Calculated properties

With r2SCAN, we obtain for the strontium copper indium sulfide SrCuInS$_{3}$ [Cmcm] a conventional cell volume of 500.2 Å³ and a number of formula units Z of 4.

With TM, we obtain for A15 Mo3Sn [Pm-3n] a volume of the conventional unit cell of 131.3 Å³ and a number of formula units Z of 2.